{"formula": "ZrW2(111)/Ta2O5(100) interface", "xc": "r2SCAN+rVV10", "shortest film–substrate distance [Å]": 2.12, "interface dipole (ID) [eV]": -0.90}